Simulation summary

DFT-r2SCAN run on intermetallic La2Ru3CoAl4 (P-4m2) finished: volume of the conventional unit cell = 187.6 Å³, number of formula units Z = 1
DFT-r2SCAN run on K3Nb3W2O15 (potassium niobium tungsten oxide) (Cmm2) finished: volume of the conventional unit cell (Z = 4) = 1236 Å³, volume per atom = 13.44 Å³
DFT-PBEsol run on KTaO3 (KTO) (Pm-3m) finished: volume of the conventional unit cell = 63.53 Å³, number of atoms in the cell = 5
DFT (LDA) run on cubic CsHgCl3 (Pm-3m) finished: volume of the conventional unit cell = 139.8 Å³, number of atoms in the cell = 5
PET-MAD-S 1.6 (machine-learned potential) run on Mg3S2Se (I-4m2) finished: volume of the conventional unit cell = 286.5 Å³, number of formula units Z = 2
DFT-HSE06 run on TlAgS (P4/nmm) finished: volume of the conventional unit cell (Z = 2) = 148.0 Å³, volume per atom = 24.67 Å³
GFN1-xTB (tight binding) run on Ga3AlAs4 (gallium aluminum arsenide) (P3m1) finished: volume of the conventional unit cell = 187.5 Å³, number of formula units Z = 1, volume per atom = 23.44 Å³
AM05 run on Gd2O3 (Ia-3) finished: volume of the conventional unit cell (Z = 16) = 1238 Å³